Calculated properties

| Compound | Symmetry | Functional | Remark | Formation energy per atom [eV per atom] |
|---|---|---|---|---|
| rhombohedral SrRhCu2 | R-3m | r2SCAN | - | -0.14 |
| Y2MgAg | P4/mmm | r2SCAN | - | -0.20 |
| Ta2Nb6Co | Immm | PET-OMat-S (machine-learned potential) | - | -0.01 |
| WAlGe | I4mm | PBEsol+SOC | - | -0.07 |
| tetragonal Cu2InGaS4 | I-4 | r2SCAN+D3(BJ) | doubtful: it includes the strain energy of another functional's geometry | -0.71 |
| HgGaBr | P3m1 | r2SCAN+rVV10 | - | -0.28 |
| rhombohedral ThOBr | R-3m | r2SCAN+rVV10 | - | -2.96 |
| orthorhombic Hf2Cr4Ge5 | Ibam | r2SCAN | - | -0.29 |
| Hf2Zr2SeS4Te3 | Pm | rVV10 | - | -1.30 |
| cubic CsBaP | F-43m | HSE06 | - | -0.60 |
| rhombohedral Pb5Sn3 | R3m | optB88-vdW | - | 0.21 |
| triclinic CeCoCl6 | P-1 | r2SCAN+U+rVV10 | - | -1.72 |